We ran r2SCAN on K3Pt5Ge in Imma, No. 74 and found that its net moment is 0.00 μB/formula unit.
We ran rMGGAC on Cr3NbHf2N6 in P3m1, No. 156 (remark: another spin order may be lower) and found that its total spin moment per formula unit is 7.41 μB.
We ran r2SCAN on Ge3As4O12 in I-43d, No. 220 and found that its magnetic moment is 0.00 μB per formula unit.
When TaVSe5 in I4mm, No. 107 is calculated with HSE06 (remark: another spin order may be lower), the total spin moment is 1.03 μB/formula unit.
When HfGa3 in Pm-3m, No. 221 is calculated with PBE, the magnetic moment is 0.00 μB/formula unit.
When In2Ta4N3 in P-6m2, No. 187 is calculated with HSEsol, the magnetic moment is 0.00 μB per formula unit.
We ran r2SCAN on In3SiTe2 in P-3m1, No. 164 and found that its total moment μ_tot is 0.00 μB per formula unit.
When CeHfCo4B4 in P4/mmm, No. 123 is calculated with r2SCAN, the total magnetic moment is 0.74 μB per formula unit.
When MnGaGe in P4/nmm, No. 129 is calculated with rVV10 (remark: other calculations of this phase find no net moment), the magnetic moment per formula unit is 2.05 μB.
We ran r2SCAN+rVV10 on EuBi6Ge5Te15 in P31m, No. 157 (remark: the magnetic order is undecided) and found that its magnetic moment is 7.00 μB/formula unit.
We ran r2SCAN+U+rVV10 on WCl3 (tungsten trichloride) in P63/mcm, No. 193 and found that its total magnetic moment is 0.00 μB per formula unit.
When CsAu3S2 in P-3m1 is calculated with HSE06, the total spin moment per formula unit is 0.00 μB.
We ran r2SCAN on Au3Bi5Sb in P31m, No. 157 and found that its total magnetic moment is 0.00 μB/formula unit.
When MgNiSi2 in P21/m, No. 11 is calculated with r2SCAN, the net magnetic moment is 0.00 μB/formula unit.
When Sc2HfNi4Ge2Si2 in Immm, No. 71 is calculated with r2SCAN, the magnetic moment per formula unit is 0.00 μB.
We ran PBEsol on Ru2VCr2N5 in R3m (remark: doubtful; another spin order may be lower) and found that its total magnetic moment is 3.56 μB/formula unit.
We ran r2SCAN on RbAg4Cu3F12 in Im-3 and found that its total magnetic moment per formula unit is 4.0 μB.
When Fe2CoPd in P4/mmm is calculated with PBE (remark: another spin order may be lower), the total spin moment per formula unit is 7.67 μB.
We ran HSEsol on Cs3TlAt2I2 in Fm-3m, No. 225 and found that its net magnetic moment per f.u. is 0.00 μ_B.
When MnAuZn2 in F-43m, No. 216 is calculated with r2SCAN, the net moment is 3.95 μB/formula unit.
We ran r2SCAN on Mg2Pd9Be7 in Cmmm and found that its net moment per formula unit is 0.00 μB.
We ran HSE06 on Cu2HgCl4 in P-42m and found that its net magnetic moment is 0.00 μB/formula unit.
When L10 PtZn is calculated with r2SCAN, the net moment per formula unit is 0.00 μB.
We ran r2SCAN on LiPd2B in R-3m, No. 166 and found that its total moment μ_tot is 0.00 μB per formula unit.
We ran r2SCAN on TaFe4Si in Cmc21, No. 36 and found that its net moment per formula unit is 8.69 μB.
We ran r2SCAN+U+rVV10 on CoMnO4 in Pmm2, No. 25 and found that its total spin moment is 1.00 μB/formula unit.
When TiBrI2 in Ama2 is calculated with LDA (remark: doubtful: the k-mesh, or the interpolation on it, may be too coarse), the magnetic moment per formula unit is 0.47 μB.
We ran r2SCAN+U on Pb2FeVO6 in Amm2, No. 38 and found that its magnetic moment per formula unit is 0.00 μB.
We ran r2SCAN on Ca4La6IrPd39Al10 in Pmm2, No. 25 and found that its magnetic moment is 0.00 μB/formula unit.
When Sc2NSe in R-3m, No. 166 is calculated with r2SCAN, the net moment per formula unit is 0.00 μB.
When ScCrN2 in R-3m, No. 166 is calculated with r2SCAN, the total moment μ_tot is 0.00 μB per formula unit.
We ran r2SCAN on AcCuP in P63/mmc, No. 194 and found that its magnetic moment per formula unit is 0.49 μB.